With DFT (r2SCAN), we obtain for O<sub>4</sub>PtZn<sub>2</sub> (space group Imma, no. 74) a phonon cutoff frequency of 664 cm⁻¹, a maximum ω<sub>LO</sub>(Γ) of 664 cm⁻¹, an average phonon frequency ⟨ω⟩ of 354 cm⁻¹, a first-moment Debye temperature of 680 K, a width of the widest forbidden frequency range between phonon bands of 0 cm⁻¹ and an energy of zero-point lattice vibrations of 65.9 meV atom⁻¹. Calculations on strontium amide (Sr(NH<sub>2</sub>)<sub>2</sub>) (space group P2<sub>1</sub>/c, no. 14) with DFT (r2SCAN) yield a phonon cutoff frequency of 3463 cm⁻¹, an average phonon frequency ⟨ω⟩ of 1007 cm⁻¹, a first-moment Debye temperature of 1931 K, a width of the widest forbidden frequency range between phonon bands of 1819 cm⁻¹, an energy of zero-point lattice vibrations of 187.2 meV atom⁻¹ and an isochoric specific heat capacity (298 K) of 0.859 J/(g K). With DFT (r2SCAN), we obtain for full-Heusler AlAu<sub>2</sub>Sc a phonon cutoff frequency of 264 cm⁻¹, an average phonon frequency ⟨ω⟩ of 131 cm⁻¹, a first-moment Debye temperature of 251 K, a width of the widest forbidden frequency range between phonon bands of 80 cm⁻¹, an energy of zero-point lattice vibrations of 24.3 meV atom⁻¹ and an isochoric specific heat capacity (298 K) of 0.205 J/(g K). Calculations on Fe5Ni2 (space group I4/mmm) with DFT (r2SCAN) yield a phonon cutoff frequency of 313 cm⁻¹, an average phonon frequency ⟨ω⟩ of 211 cm⁻¹, a first-moment Debye temperature of 404 K, a width of the widest forbidden frequency range between phonon bands of 0 cm⁻¹, an energy of zero-point lattice vibrations of 39.2 meV atom⁻¹ and an isochoric specific heat capacity (298 K) of 0.401 J/(g K). With DFT (r2SCAN), we obtain for Ba3Si6O12N2 (space group P-3) a phonon cutoff frequency of 1129 cm⁻¹, a maximum ω<sub>LO</sub>(Γ) of 1129 cm⁻¹, an average phonon frequency ⟨ω⟩ of 480 cm⁻¹, a first-moment Debye temperature of 921 K, a width of the widest forbidden frequency range between phonon bands of 128 cm⁻¹ and an energy of zero-point lattice vibrations of 89.3 meV atom⁻¹. With r²SCAN+U, we obtain for FeMg<sub>2</sub>O<sub>6</sub>Pt (space group R3, no. 146) (remark: may be too low, without LO-TO splitting) a phonon cutoff frequency of 672 cm⁻¹. Calculations on Cu<sub>2</sub>O<sub>3</sub>Sn (space group Imm2, no. 44) with DFT (r2SCAN) (remark: has imaginary modes; may be too low, without LO-TO splitting) yield a phonon cutoff frequency of 612 cm⁻¹. With r²SCAN+rVV10, we obtain for Br<sub>2</sub>ORb<sub>4</sub> (space group I4/mmm, no. 139) a phonon cutoff frequency of 327 cm⁻¹, a maximum ω<sub>LO</sub>(Γ) of 302 cm⁻¹, an average phonon frequency ⟨ω⟩ of 93 cm⁻¹, a first-moment Debye temperature of 179 K, a width of the widest forbidden frequency range between phonon bands of 83 cm⁻¹ and an energy of zero-point lattice vibrations of 17.4 meV atom⁻¹.